DFT results

crystal, symmetry, case, functional, result
Ba₃O₉Ru₂Zr, P6₃/mmc, "O 1s, reference: IrO2, in space group 136", r2SCAN meta-GGA, electron binding energy with the Fermi level taken as zero 528.94 eV; core-electron binding energy shift (ΔCEBE) -1.06 eV; initial-state component of the XPS chemical shift -1.37 eV; screening correction to the initial-state core-level shift 0.31 eV
C₄H₈N₂O₃, P2₁, under 2 GPa pressure, HSE06+D3, electron effective mass 2.72 m_e
Ba₈Zn, Fmmm, -, r2SCAN meta-GGA, energy above the convex hull 83 meV/atom; energy of cohesion 1.94 eV atom⁻¹; D_calc 3.58 g/cm3
Mg2Hf4CN, P-3m1, -, r2SCAN meta-GGA, resistivity–mean free path product along the worst axis 50.3 ×10⁻¹⁶ Ω m²
Y2SiBr2, R-3m, -, r²SCAN+rVV10, average volume per atom 28.5 Å³/atom
GaMnSr₂Te₅, Cmc2₁, -, r²SCAN+rVV10, average volume per atom 31.9 Å³/atom
AlPt₂Y, Pnma, -, r2SCAN meta-GGA, 4d-projected local density of states at the Fermi level per eV per yttrium atom 0.62; 5d-projected local density of states at the Fermi level per eV per platinum atom 0.21; 3p-projected local density of states at the Fermi level per eV per aluminum atom 0.53
Ce₃N₁₁Si₆, P4bm, -, HSE06 hybrid DFT, calculated smallest direct gap 3.57 eV
Co₄Mn₃Si, I4/mmm, -, PET-OMat-S (machine-learned potential), K_0 212 GPa
AlCs₂O₁₂Te₃, R-3m, -, r2SCAN meta-GGA, density of electronic states at ε_F 0.30 per eV per atom
SmPd2Ge, Pnma, -, r2SCAN meta-GGA, resistivity–mean free path product along the worst axis 56.0 ×10⁻¹⁶ Ω m²
B₄CuLi₂O₁₀Pb₂, C2/c, -, r2SCAN meta-GGA, hydrostatic pressure coefficient of the energy gap 1.2 meV/GPa; calculated bandgap volume deformation potential α_V -0.07 eV; calculated logarithmic volume derivative of the minimum direct bandgap -0.22 eV; logarithmic derivative of the magnetic moment with respect to volume 0.05; bulk modulus of elasticity 58.1 GPa
BaCa2Ag2In2, R-3m, -, r2SCAN meta-GGA, unscreened plasma energy of the conduction electrons 3.38 eV; minimum Drude plasma frequency over polarization directions 0.99 eV; energy of the lowest plasmon mode 9.32 eV; −ε_1/ε_2 at 633 nm 0.49; solar absorptance of an opaque sample 43 %; visible light transmittance of a 10 nm film 42 %
Co₂O₇V₂, Fdd2, -, r²SCAN+U, formation energy per atom -1.99 eV atom⁻¹
TiU₂, P6/mmm, -, r2SCAN meta-GGA, average volume per atom 18.1 Å³/atom
Cu2Ga2Te3Se, C2, (20-1) surface, r2SCAN meta-GGA, specific surface energy 0.43 J m⁻²